Ga2ScAl3N4P2 in Cm was studied in MACE-MPA-0 (machine-learned potential), where its volume equals 14.7 Å3/atom. YCo4Ga in F-43m (-3% [001] uniaxial strain, lateral dimensions fixed) was studied in r2SCAN, where its softest optical mode frequency at q = 0 (negative if unstable) equals 110.6 cm⁻¹. Within r2SCAN+rVV10 with HSE06 band edges, tetragonal silver indium selenide (103)/tetragonal silver gallium selenide (103) (remark: not checked against measurements) is found to have a VBO (AgInSe2 relative to AgGaSe2) of 0.00 eV and a CBO (AgInSe2 relative to AgGaSe2) of -0.50 eV. A substitutional N impurity at the O site (NO) in NaGaO2 in Pna2_1 (lattice site 4a (0.11 0.16 0.44), growth environment most favourable for its incorporation) was studied in r2SCAN with HSE06 band edges, where its formation energy ΔE_f with the Fermi level at the center of the bandgap equals 2.06 eV. AsP3 in Pm was studied in r2SCAN+rVV10, where its B/G ratio equals 1.55, its longitudinal sound velocity v_L equals 4.35 km s⁻¹, its transverse sound velocity equals 2.56 km s⁻¹, its average sound velocity equals 2.84 km s⁻¹, its Θ_D equals 306 K and its amorphous limit of the lattice thermal conductivity equals 0.69 W m-1 K-1. Within r2SCAN+SOC, Fe4CoIr5 in Pmmm is found to have a magnetic anisotropy constant K of 10.9 MJ/m³ and an anisotropy energy E_ani of 1.8 meV per magnetic atom. Within r2SCAN+U+rVV10 and HSE06, Rb4MnBr6 in R-3c is found to have a frequency of the strongest IR mode of 144 cm⁻¹, an integrated IR intensity (strongest peak) of 184 km/mol, a total infrared intensity of 790 km/mol and a highest longitudinal-optic (LO) polar mode frequency of 175 cm⁻¹. CsBaTaS4 in P21/m was studied in r2SCAN+rVV10, where its conduction-band effective mass equals 1.70 m_e. Within DD-RSH-CAM, GaSCl in P2_1/m (in the unit cell of AlSCl) is found to have a calculated band gap E_g of 5.43 eV. C14H10ClN3S2 in P2_1 was studied in r2SCAN+rVV10, where its elastic stiffness C46 equals -1.8 GPa. BaSr2IrO5 in Immm was studied in r2SCAN, where its volume equals 15.2 Å3/atom. Within r2SCAN, YRh3As2 in C2/m is found to have a calculated band gap E_g of 0.00 eV. Mn3CrSn2(PO4)6 in P1 was studied in r2SCAN+U, where its electron effective mass m_e* at 5° to [01−1] equals 4.0 m_e and its m_e* at 5° from a equals 6.9 m_e. Within r2SCAN+U, Pr2CoPtO6 in P2_1/c is found to have a B_0 of 176 GPa. LaFeGa5 in P4/mmm (in the unit cell of ScFeGa5) was studied in vdW-DF-cx, where its density of states within about 0.2 eV of the Fermi energy equals 0.436 states/eV per atom. Within r2SCAN, LiCa2Pt4Si3 in P-4m2 is found to have a V_zz at the Li nucleus of 0.08 ×10²¹ V/m², a quadrupole asymmetry parameter for lithium of 0.00, a Li quadrupolar coupling constant C_Q (absolute value) of 0.082 MHz, a highest Li NQR frequency of 0.041 MHz, a V_zz at the Ca nucleus of -1.07 ×10²¹ V/m² and a quadrupole asymmetry parameter for calcium of 0.95.